Calculated properties

At the r2SCAN level, tetragonal LaMnNiGe2 (I-4m2, #119) shows a D(E_F) of 0.36 per eV per atom.
According to r2SCAN, tetragonal Nb2NiPd (P4/mmm, #123) has a D(E_F) of 0.91 per eV per atom.
According to r2SCAN, tetragonal Y3TaRu4 (P4/mmm, #123) has a D(E_F) of 0.35 per eV per atom.
At the r2SCAN level, tetragonal Rh2MoIn (P4/mmm, #123) shows a D(E_F) of 0.52 per eV per atom.
According to r2SCAN, tetragonal CaRhAuGa2 (P4/nmm, #129) has a D(E_F) of 0.46 per eV per atom.
According to r2SCAN, monoclinic Y2ZnIn2 (C2/m, #12) has a D(E_F) of 0.44 per eV per atom.
According to r2SCAN, tetragonal La2Ir4Sb3As (P-4m2, #115) has a D(E_F) of 0.52 per eV per atom.
According to r2SCAN, monoclinic Ag3IF3 (C2/m, #12) has a D(E_F) of 0.70 per eV per atom.
At the r2SCAN level, tetragonal SrVCoAs2 (I-4m2, #119) shows a D(E_F) of 0.45 per eV per atom.
At the r2SCAN level, monoclinic Pd4AuIn (C2/m, #12) shows a D(E_F) of 0.39 per eV per atom.
According to r2SCAN, orthorhombic Ir4Pt (Immm, #71) has a D(E_F) of 0.98 per eV per atom.
According to r2SCAN, orthorhombic TaCrP (Pnma, #62) has a D(E_F) of 0.38 per eV per atom.